Hf₂Ru₃Sc [P3̄m1, #164] by r²SCAN -> colour parameter L* 75, a* value 2, b* value 5, CIELAB chroma 5